Computed values

At the PBEsol level, Sc₆As₂SeS₃ (C2, no. 5) shows a unit-cell volume of 441.8 Å³, a number of formula units Z of 2 and a volume per atom of 18.41 Å³.
At the PBEsol level, 39R-SiC (R3m) shows a unit-cell volume (hexagonal axes, 78 atoms) of 805.7 Å³ and a volume per atom of 10.33 Å³.